r2SCAN+rVV10 gives Rb3AuPb4 in Pmmn, #59 a total spin moment of 0.00 μB per formula unit.